Compound, Symmetry, Functional, Remark, Result
CrAs2 (chromium diarsenide), #194, LAK, -, calculated band gap 0.00 eV
Ba3PtS2, #71, r2SCAN+rVV10, -, Ba phonon band center 86 cm^-1; Pt phonon band center 58 cm^-1; S phonon band center 178 cm^-1
Mg4CdSe5, P3m1, r2SCAN+rVV10, -, average on-site harmonic force constant for magnesium 98 N/m; average on-site harmonic force constant for cadmium 96 N/m; average on-site harmonic force constant for selenium 112 N/m
Pd5AgAl6, #10, DFT-r2SCAN, -, incompressibility 160 GPa
Mg2Y on β-Ga2O3(010), -, r2SCAN with HSE06 band edges, this method failed its lab check, electron barrier height 0.30 eV; hole barrier height 3.89 eV
Li2UZr2Se6, C2/m, DFT-r2SCAN, -, number of 6d electrons per uranium atom in filled states 2.4; number of 5f electrons per uranium atom in filled states 3.0; occupied U 5f band center relative to the Fermi level -1.00 eV; number of 4d electrons per zirconium atom in filled states 2.7; number of 4p electrons per selenium atom in filled states 4.6; occupied Se 4p band center relative to the Fermi level -3.81 eV
BaZrO3 (110)/BaSiO3 (001) stack, -, r2SCAN+rVV10, -, work of interfacial separation 0.780 J m⁻²; minimum interfacial distance 2.27 angstrom; interfacial dipole energy 1.33 eV
KNaRe2O8, #12, DFT-HSE06, -, calculated band gap 5.83 eV